{"formula": "CsAgFe2I8", "sg": "P-3", "xc": "hybrid DFT (HSE06)", "calculated energy band gap [eV]": 1.9}
{"formula": "Nb2SrNaO6F", "sg": "I-4m2, no. 119", "xc": "hybrid DFT (HSE06)", "calculated energy band gap [eV]": 3.4}
{"formula": "Au2V", "sg": "C2/m, no. 12", "xc": "DFT (PBEsol)", "calculated energy band gap [eV]": 0.0}
{"formula": "C13H14ClN5", "sg": "P-1, no. 2", "xc": "r2SCAN+rVV10", "calculated energy band gap [eV]": 2.4}
{"formula": "AlGa4ScAs6", "sg": "P3m1, no. 156", "case": "at the lattice parameters of ScGa4AlP6", "xc": "hybrid DFT (HSE06)", "calculated energy band gap [eV]": 1.4}
{"formula": "Pb3(PO4)2", "sg": "C2/c", "xc": "r2SCANh", "calculated energy band gap [eV]": 4.6}
{"formula": "Sn3Y2Si2", "sg": "C2/m, no. 12", "xc": "DFT (r2SCAN)", "calculated energy band gap [eV]": 0.0}
{"formula": "Sr2CaPBi", "sg": "P4/mmm, no. 123", "case": "at 1.5 GPa", "xc": "r2SCAN+D4", "calculated energy band gap [eV]": 0.4}